Y₂B₃C₂ (Cmmm, #65) by r2SCAN => bulk modulus B 155 GPa
Ba₃Rh₂Ga₉ (Immm, #71) by r2SCAN => unscreened Drude plasma frequency ħω_p 2.96 eV, lowest of the three principal unscreened plasma energies 2.14 eV, lowest plasmon excitation energy 11.86 eV, plasmonic figure of merit −ε′/ε″ at 633 nm 0.10, percentage of solar radiation absorbed by an opaque slab 44 %, fraction of daylight transmitted by a 10-nm-thick film 26 %
MnIrSi (Pnma, #62) by r2SCAN => net magnetic moment μ 0.00 μB/atom
W2B (I4/m) by r2SCAN => ω_log (r2SCAN) 20.0 meV, clean-limit London penetration depth (r2SCAN) 46 nm, clean-limit coherence length (r2SCAN) 77 nm, r2SCAN superconducting gap anisotropy on the Fermi surface 36 %, λ⟨ω²⟩ (r2SCAN) 522 meV²
C17H19NO2 (P21) by r2SCAN+rVV10 => E_above_hull 139 meV per atom, cohesive energy E_c 4.93 eV/atom, ρ_calc 1.38 g/cm3
Ba₆Ge₂NF (P2₁/c, #14) by r2SCAN+SOC (remark: The undoped crystal's own electrons and holes change the coefficient by 10 μV/K or more up to 10¹⁸ per cm³ at 600 K and up to 10¹⁹ at 900 K, and the second set's often at heavier doping and lower temperature too. Those values hang on the gap, and on giving electrons and holes the same relaxation time. r2SCAN usually makes a gap too narrow. HSE06 gives these bands a gap of 0.78 eV) => intrinsic thermopower at room temperature with a scattering rate proportional to the density of states -852 μV/K, intrinsic thermopower at 600 K with a scattering rate proportional to the density of states -438 μV/K, intrinsic thermopower at 900 K with a scattering rate proportional to the density of states -283 μV/K
Y27ZnB53 (P-6m2) by r2SCAN => net magnetic moment μ 0.00 μB/atom
Ba₂CaAl₂As₄ (C2/m, #12), 300 K by r2SCAN+rVV10 => κ_L along a 2.0 W m-1 K-1, κ_L,b 4.3 W m-1 K-1, lattice thermal conductivity along the c axis 2.0 W m-1 K-1